formula, space group, theory, result
AgPd2F6, P4_2/mnm, r2SCAN, unit cell volume (18 atoms) 255.4 Å³
PtPd4Cu4, I4/mmm, PET-OMat-S (machine-learned potential), unit cell volume 250.5 Å³; number of atoms in the cell 18
Y5Sc4In4, I4/m, PBEsol, unit cell volume 681.0 Å³; number of atoms in the cell 26; volume per atom 26.19 Å³
B2 ruthenium aluminide, Pm-3m, PW91, unit cell volume (2 atoms) 27.19 Å³
Mo2RuNi, Pmmm, r2SCAN+rVV10, unit cell volume (4 atoms) 55.03 Å³
Ta2Co, I4/mcm, r2SCAN+SOC, unit cell volume (12 atoms) 183.3 Å³
LiWO3, Pnma, r2SCAN+U, unit cell volume 205.8 Å³; number of formula units Z 4
FePt2Ni9, Cmmm, SevenNet-0 (machine-learned potential), unit cell volume (Z = 2) 281.2 Å³
Ge3N4 (germanium nitride), I-43d, PBE, unit cell volume 324.8 Å³; number of formula units Z 4
Fe5Al4Si, R-3m, revTPSS, unit cell volume (hexagonal axes) 334.5 Å³; number of formula units Z 3
Cs2PoAt6, Fm-3m, PET-MAD-S 1.6 (machine-learned potential), unit cell volume 1898 Å³; number of formula units Z 4
Sr2CdPb, Fm-3m, r2SCAN, unit cell volume 537.0 Å³; number of atoms in the cell 16; volume per atom 33.56 Å³
TbFe4Al2, P4_2/mnm, PBE, unit cell volume 206.9 Å³; number of atoms in the cell 14
Ti2Zn3, P4/m, r2SCAN, unit cell volume (10 atoms) 151.3 Å³
CsCr5Te3Se5, Cm, r2SCAN, unit cell volume (Z = 2) 695.8 Å³
Au3PS4, P-43m, HSE06, unit cell volume 170.2 Å³; number of atoms in the cell 8